CrFe3As4 in Pm; r2SCAN; elastic tensor component C46: 3.2 GPa
(101)-oriented intermetallic RhPt5Pd4 surface in P4/mmm, No. 123, film thickness 10.9 Å; HSE06; N(E) within ~0.2 eV of EF: 0.979 states/eV per atom
(101)-oriented intermetallic Ba2Zn surface in I4/mcm, No. 140, film thickness 5.5 Å; SevenNet-l3i5 (machine-learned potential); specific surface energy: 0.1 J/m^2
LaMgB12 (lanthanum magnesium boride) in P4/mmm, No. 123; r2SCAN; unscreened free-carrier plasma energy ħω_p: 3.58 eV; minimum unscreened plasma energy over polarizations: 3.18 eV; ħω of the lowest plasmon: 17.70 eV; opaque-surface solar absorptance α_sol: 65 %; visible light transmittance of a 10 nm film: 65 %; width of the energy range where the principal components of Re ε differ in sign: 0.00 eV
BOS in Pm, No. 6; r²SCAN+rVV10; K0: 46 GPa
LuVN2 (lutetium vanadium nitride) in P63/mmc, No. 194; PET-OMAD-S (machine-learned potential); Voigt–Reuss–Hill shear modulus: 181.8 GPa; Young's modulus (Voigt–Reuss–Hill average): 437.1 GPa; elastic stiffness coefficient c11: 505.5 GPa; elastic stiffness coefficient c12: 132.1 GPa; elastic stiffness coefficient c13: 98.24 GPa; elastic stiffness coefficient c33: 535.0 GPa
ErVO4 (erbium orthovanadate) in I41/amd, No. 141, hole carriers; HSE06; Seebeck coefficient α for a doping density of 1e+18/cm³ at 900 K: 869 uV/K; Seebeck coefficient α for a doping density of 1e+19/cm³ at 900 K: 671 uV/K; Seebeck coefficient α for a doping density of 1e+20/cm³ at 900 K: 473 uV/K; Seebeck coefficient α for a doping density of 1e+21/cm³ at 900 K: 278 uV/K
MoAs2 (molybdenum diarsenide) in C2/m, No. 12; r2SCAN; mean atoms-in-molecules (AIM) basin volume for Mo: 14.2 Å3; mean atoms-in-molecules (AIM) basin volume for As: 18.3 Å3
intermetallic Ag4Al3 in Immm, No. 71, biaxial ε∥ = -1%, (001) plane; PET-MAD-S 1.6 (machine-learned potential); softest optical mode frequency at q = 0 (negative if unstable): 50.03 cm^-1
Fr2MoAgCl6 in Fm-3m; r2SCAN; softest optical mode frequency at q = 0 (negative if unstable): 42.07 cm^-1
Bi5O7(NO3) (pentabismuth heptaoxide nitrate) in P21/c, No. 14; r2SCAN; dE_g/dP: -140 meV/GPa; computed volumetric deformation potential of the energy gap: 4.89 eV; modulus of hydrostatic compression: 34.8 GPa
intermetallic BaAuAl2Sn in I4mm, No. 107; r2SCAN; G: 33.5 GPa; Young modulus: 85.0 GPa; Poisson's ratio: 0.27; crystallographic density Dx: 6.87 g/cm^3; modulus of hydrostatic compression: 61.1 GPa; universal elastic anisotropy (AU): 0.36
SrPdAgGe2 (strontium palladium silver germanide) in I-4m2, No. 119; r²SCAN+D3(BJ); N(E) within ~0.4 eV of EF: 0.416 states/eV per atom
intermetallic Hf11Mo in Immm, No. 71; r2SCAN; crystallographic density Dx: 13.12 g/cm^3; avg. NN distance rNN: 2.886 Å; cell parameter a: 4.840 Å; b-axis lattice constant: 7.384 Å; lattice parameter c: 14.58 Å; mean first-shell distance at the Hf site: 3.176 Å
RbKFeO3 (rubidium potassium iron oxide) in P-1, No. 2; r²SCAN+U; net magnetic moment μ: 0.0 Bohr magnetons per atom
Sr(001) on BaO-terminated BaZrO3(001) (cubic perovskite type); r²SCAN+rVV10 with HSE06 band edges; n-type SBH: 0.15 eV
CoB (cobalt monoboride) in Pnma, No. 62; PBE0; formation energy per atom: 0.0 eV/atom
CuPt-type InGaP2, temperature: 600 K; r2SCAN; κL: 18 W/m-K; κL (isotopically pure): 18 W/m-K; κ_lat (grain size 100 nm): 8.2 W/m-K; lattice contribution to the thermal diffusivity: 10 mm²/s; heat capacity at constant volume (Cv): 1.75 MJ/(m³ K); heat-capacity-weighted anharmonic phonon linewidth as a percentage of frequency: 1.2
intermetallic NbV6W5 in Immm, No. 71; r2SCAN; density of states at the Fermi level with spin-orbit coupling: 1.01 per eV per atom; spin-orbit-corrected cohesive energy E_coh: 6.05 eV/atom
KIn3Cr2V2Cl12 in C2, No. 5; r2SCAN; formation energy per atom: -1.4 eV/atom
CsAgCu2Cl4 (cesium silver copper chloride) in I222, No. 23; r²SCAN+rVV10 shifted to the HSE06 gap; direct absorption onset at α = 1 μm⁻¹: 4.43 eV; computed absorption onset relative to the band gap: 0.89 eV; direct absorption onset at α = 10 μm⁻¹: 4.91 eV; optical absorption coefficient for vertical transitions at a wavelength of 589 nm: 0.00 per μm; η_max of an ideal 0.5 μm thick solar cell (direct transitions only): 0.0 %
Ca2Rh4GeAs3 in P-4m2, No. 115; r2SCAN; Rh 4d PDOS per atom integrated over occupied states: 8.4; centroid of the occupied Rh 4d PDOS (EF = 0): -2.98 eV; Ge 4s PDOS per atom integrated over occupied states: 1.5; centroid of the occupied Ge 4s PDOS (EF = 0): -9.22 eV; Ge 4p PDOS per atom integrated over occupied states: 2.9; centroid of the occupied Ge 4p PDOS (EF = 0): -3.74 eV
Ca4TeSBr2 in P2/m; PBEsol; K0: 36 GPa
β1-potassium hexafluorouranate(IV), temperature: 300 K; r²SCAN+U; size of cubic forces relative to harmonic forces in per cent for classical thermal motion: 20; 100 × τ_4ph⁻¹/τ_total⁻¹ for heat-carrying modes: 15; Wigner coherence term as a percentage of total κL: 13
(10-10)-oriented Al3As2Sb surface in P63mc, No. 186, film thickness 3.6 Å; HSE12s; computed energy band gap: 2.5 eV
Rb3Cu2Cl7 (rubidium copper chloride) in Ccce, No. 68; r²SCAN+U+rVV10; Néel temperature: 46 K; magnetic ordering temperature in the mean-field approximation: 308 K; Curie–Weiss θ: -276 K; width of the magnon spectrum: 127 meV; speed of the fastest magnons: 39 km/s
C3H9ClSi in P21/m, No. 11, (100)-plane biaxial strain: +3%, cell clamped out of plane; HSE06+BSE; binding energy Eb of the lowest-energy direct exciton: 1.644 eV; E_opt (first bright exciton): 5.497 eV; real part of the complex refractive index at 589 nm with excitonic effects: 1.667
MnNiRhGe in I-4m2; r2SCAN; interband part of Im ε(ω) at a photon energy of 0.5 eV: 33; interband part of Im ε(ω) at a photon energy of 0.75 eV: 20; interband part of Im ε(ω) at a photon energy of 1 eV: 15; interband part of Im ε(ω) at a photon energy of 1.25 eV: 18; interband part of Im ε(ω) at a photon energy of 1.5 eV: 19; interband part of Im ε(ω) at a photon energy of 2 eV: 17
Ga2VMoO6 in C2/c; r²SCAN+U (remark: without LO-TO splitting); top zone-centre optical mode: 803 cm^-1
LiCeCl5 (lithium cerium chloride) in C2/c, No. 15; r²SCAN+rVV10; distance to the convex hull: 73 meV atom⁻¹; cohesive energy: 3.96 eV/atom; crystallographic density Dx: 2.65 g/cm^3
MnFe3(PO4)4 in Pm; r²SCAN+U; formation energy per atom: -2.2 eV/atom
GaO (gallium monoxide) in P41212, No. 92; r2SCAN (remark: signs depend on the cell's orientation); lattice-mediated part of the Pockels coefficient r41: -0.33 pm/V